Simulation summary

CuGa₂(SeO₃)₄ (P2₁/c); r²SCAN+U+rVV10; avg. Bader charge (Cu): 1.29 e; avg. Bader charge (Ga): 2.06 e; avg. Bader charge (Se): 2.10 e; avg. Bader charge (O): -1.15 e